Simulation summary

With r²SCAN, we obtain for MgPdZn6 [#12] an unscreened Drude plasma energy of 6.80 eV, a minimum unscreened plasma energy over polarizations of 5.64 eV, a lowest bulk plasmon energy of 12.85 eV, a −ε′/ε″ (633 nm) of 0.48, a solar absorptance of an opaque sample of 26 % and a VLT (10 nm film) of 15 %. Calculations on the Li_Al-B_Al associate in 2H-aluminum nitride with PBE0 (remark: the host may rearrange around B_Al–Li_Al(+1)) yield an ε(+1/0) − Ev of 1.04 eV. Calculations on BiNbO3 [P21] with r2SCAN+rVV10 yield a formation energy of -2.25 eV atom⁻¹. Calculations on Y5Si3 [#140] with r²SCAN yield a formation energy of -0.72 eV atom⁻¹. With r²SCAN, we obtain for Ba3GaTiN4 [#1] a theoretical energy band gap of 1.83 eV. With r²SCAN, we obtain for Sb2SiO5 [#14] a mass density of 4.17 g/cm³, an energy above the convex hull of competing phases of 50 meV atom⁻¹ and a cohesive energy (E_coh) of 4.96 eV atom⁻¹. Calculations on conduction-band electrons in Al2SiTe [#122] with HSE06 + spin-orbit coupling yield a peak τ-scaled power factor σS²/τ at 900 K under the constraint abs(S) ≥ 100 μV K⁻¹ of 49 ×10¹⁰ W/(m K² s). With r²SCAN, we obtain for Mn3CoSi [#198] an elastic constant C11 of 241 GPa, an elastic constant C12 of 75.5 GPa and an elastic constant C44 of 90.5 GPa. With r²SCAN, we obtain for CuBSe2 [#12] a density of states at the Fermi energy of 0.16 per eV per atom. Calculations on wurtzite BeTe [P63mc] (+0.75% biaxial strain in the (11-20) plane) with GLLB-SC yield a theoretical energy band gap of 3.39 eV. In the lab, unstrained BeTe (zinc blende, F-43m) shows a band gap of 2.8 eV (300 K, indirect, optical reflection). Calculations on Ni2Rh9Pt [P4/mmm] with r2SCAN + spin-orbit coupling yield a mL(Ni) with spins along the c direction of 0.048 μB and a μ_orb of Ni (spins ∥ [110]) of 0.047 μB. Calculations on PtTe5 [P2/m] with r2SCAN+rVV10 yield a volume per atom of 29.1 Å³ per atom. With HSE, we obtain for Lu2SSe2 [#71] (+1% uniaxial deformation along [001]) a theoretical energy band gap of 1.80 eV. Calculations on NiCo5Ge3 [#193] with PBEsol+DMFT yield a largest persistent d-electron local moment in the paramagnet of 0.373 μB, a largest instantaneous d-shell magnetic moment of 1.457 μB and a quasiparticle mass enhancement of 1.611. Calculations on Sr4Al6MoO16 [#119] with r²SCAN (remark: has imaginary modes) yield a high-frequency dielectric constant ε∞ of 2.65, a real part of the refractive index of 1.63, a birefringence Δn of 0.007, a below-gap reflectance of 0.057, an electronic polarisability of 35.9 Å³ per formula unit and an ωLO,max of 986 cm⁻¹. With r²SCAN, we obtain for CuHg2InS4 [#31] (300 K) a force from third-order IFCs as % of that from second-order IFCs at classical thermal displacements of 25, a 4ph percentage of the scattering rate of heat-carrying modes of 32 and a tunnelling contribution as a percentage of thermal conductivity of 10. With r2SCANh, we obtain for Ca32Ti7TaN32 [P1] a mass density of 3.29 g/cm³. Calculations on CaCrRhP2 [I-4m2] with r²SCAN yield a logarithmic derivative of the magnetic moment with respect to volume of 0.91 and a modulus of hydrostatic compression of 111 GPa. With r2SCAN+rVV10, we obtain for ZrOTe [P4/nmm] (at 300 K) a κ_lat of 9.7 W/(m K), a monoisotopic lattice thermal conductivity of 9.9 W/(m K), a κ_lat (grain size 100 nm) of 5.7 W/(m K), a lattice thermal diffusivity of 5.4 mm²/s, a heat capacity at constant volume (Cv) of 1.80 MJ/(m³ K) and an anharmonic phonon linewidth as a percentage of phonon frequency (weighted by heat capacity) of 1.7. Calculations on valence-band holes in TlErS2 [#166] with r2SCAN + spin-orbit coupling yield a S at carrier concentration 1e+18 cm⁻³ and T = 300 K of 377 uV/K, a S at carrier concentration 1e+19 cm⁻³ and T = 300 K of 190 uV/K and a S at carrier concentration 1e+20 cm⁻³ and T = 300 K of 59 uV/K. With r²SCAN, we obtain for Sr5Ca2Sn3N2 [#65] an interband contribution to ε2 at 0.5 eV of 9.6, an interband contribution to ε2 at 0.75 eV of 6.9, an interband contribution to ε2 at 1 eV of 5.4, an interband contribution to ε2 at 1.25 eV of 8.1, an interband contribution to ε2 at 1.5 eV of 10 and an interband contribution to ε2 at 2 eV of 9.5. With r2SCAN+rVV10, we obtain for ReOF2 [C2/m] a volume per atom of 13.6 Å³ per atom. With r²SCAN, we obtain for Ca2Pd2ZnAl [#72] a 400–700 nm absorption cross section per volume of a sphere in water in the small-particle limit of 37 μm²/μm³ and a 700–1350 nm absorption cross section per volume of a sphere in water in the small-particle limit of 2.9 μm²/μm³. Calculations on Zr3AlB4 [#47] with r²SCAN yield an absorptive part ε2 of the interband dielectric function averaged from 800 to 2500 nm of 30. Calculations on Nb3Mn [#71] with r²SCAN yield an interband contribution to ε2 at 0.5 eV of 106, an interband contribution to ε2 at 0.75 eV of 85, an interband contribution to ε2 at 1 eV of 63, an interband contribution to ε2 at 1.25 eV of 51, an interband contribution to ε2 at 1.5 eV of 40 and an interband contribution to ε2 at 2 eV of 27. Calculations on MgMnRh4Ga2 [#123] with r²SCAN yield a magnetic moment of 0.00 μB/atom. With r²SCAN, we obtain for AlBNP [P3m1] (-3% uniaxial strain along [1-100]) a cell length a of 3.092 Å, a c of 5.321 Å, a mass density of 3.063 g/cm³, an avg. NN distance rNN of 1.757 Å, a shortest center-to-vertex distance in the N coordination polyhedron of 1.606 Å and a largest N–ligand distance in the first coordination shell of 1.606 Å. With vdW-DF-cx, we obtain for alpha-quartz-type gallium arsenate a compression modulus of 34 GPa. With HSE, we obtain for Mg on Zr's site next to Y on Zr's site in monoclinic ZrO2 [P21/c] an ε(0/-1) − Ev of 1.11 eV, an Ec − ε(0/-1) of 4.10 eV, an ε(-1/-3) − Ev of 1.58 eV and an Ec − ε(-1/-3) of 3.63 eV. Calculations on Ni(VO)2(PO4)2 [#14] (600 K) with r2SCAN+U yield a single-grain lattice thermal conductivity κl (a axis, 100 nm grain) of 2.6 W/(m K), a grain-interior phonon thermal conductivity parallel to b at 100 nm grain size of 2.6 W/(m K) and a c-axis κph within one 100 nm crystallite of 2.2 W/(m K). With r²SCAN, we obtain for Ti4NbFe [C2/m] a n(Ti 3d) per atom summed over filled states of 2.9, an occupied Ti 3d band center relative to the Fermi level of -1.51 eV, a n(Nb 4d) per atom summed over filled states of 4.5, an occupied Nb 4d band center relative to the Fermi level of -1.83 eV, a n(Fe 3d) per atom summed over filled states of 6.9 and an occupied Fe 3d band center relative to the Fermi level of -1.93 eV. Calculations on InBPSb [R3m] with r²SCAN yield a minimum optical phonon frequency ω_min at the Γ point (imaginary modes negative) of 25.61 cm⁻¹.